First-principles data

BEEF-vdW gives Mn7N2Ni (P4/mmm, No. 123) (remark: doubtful; another spin order may be lower) a net moment per formula unit of 6.79 μB.

r2SCAN+rVV10 predicts that La2GeCl2 (R-3m) has a magnetic moment per formula unit of 0.00 μB.

GGA-PBEsol predicts that Pd3Ru3Ta2 (Pmmm, No. 47) has a magnetic moment of 0.00 μB/formula unit.

r2SCAN+rVV10 predicts that CaCu2Sn2Te4 (I-4m2, No. 119) has a total magnetic moment per formula unit of 0.00 μB.